Computed values

Calculations on C2H8N2 [P21/c] with rVV10 yield a conventional cell volume of 166.7 Å³ and a number of atoms in the cell of 24.
With r²SCAN+rVV10, we obtain for ZrSc2Y2P3 [#2] a conventional cell volume (Z = 10) of 1797 Å³.
With HSEsol, we obtain for W8Ti8AgTl7O40F8 [#8] a conventional cell volume of 2127 Å³ and a number of formula units Z of 2.
Calculations on Zn2Si2PSb3 [#5] with r²SCAN yield a conventional cell volume of 400.6 Å³, a number of atoms in the cell of 16 and a volume per atom of 25.04 Å³.
With vdW-DF2, we obtain for VSeSH [#6] a conventional cell volume (8 atoms) of 128.0 Å³ and a volume per atom of 16.00 Å³.
Calculations on CdAu2SiTe4 [#121] with PBE0 yield a conventional cell volume (Z = 2) of 492.0 Å³ and a volume per atom of 30.75 Å³.
With r²SCAN, we obtain for Ag3NiLa4 [#123] a conventional cell volume of 209.4 Å³ and a number of formula units Z of 1.
With LDA, we obtain for TiGe3 [I4/mmm] a conventional cell volume of 128.4 Å³ and a number of formula units Z of 2.
Calculations on Na4NiPd3F12 [R3] with r²SCAN+U yield a conventional cell volume (hexagonal axes) of 789.0 Å³, a number of atoms in the cell of 60 and a volume per atom of 13.15 Å³.
With PET-OMat-S (machine-learned potential), we obtain for GeSiS4 [#82] a conventional cell volume (12 atoms) of 293.5 Å³.
With TM, we obtain for Au5Os4 [#139] a conventional cell volume (Z = 2) of 282.5 Å³ and a volume per atom of 15.69 Å³.
With r²SCAN, we obtain for Heusler InNi2Mg a conventional cell volume (16 atoms) of 228.8 Å³ and a volume per atom of 14.30 Å³.
With SCAN+rVV10, we obtain for CAS2 [#147] a conventional cell volume (13 atoms) of 165.4 Å³.
Calculations on Pd2TaHf3Si4 [#8] with MACE-MPA-0 (machine-learned potential) yield a conventional cell volume (Z = 2) of 323.5 Å³ and a volume per atom of 16.17 Å³.
With PBEsol, we obtain for GaCsNH [#156] a conventional cell volume of 64.49 Å³ and a number of atoms in the cell of 4.
With PBEsol, we obtain for rutile hafnium dioxide a conventional cell volume (6 atoms) of 75.28 Å³.